NaGaSTe (space group Cc) / PET-MAD-S 1.6+D3(BJ) (machine-learned potential) / cell volume: 429.5 Å³ / number of atoms in the cell: 16
Bi6RuO12 (space group P-1) / r2SCAN / cell volume: 284.8 Å³ / number of formula units Z: 1 / volume per atom: 14.99 Å³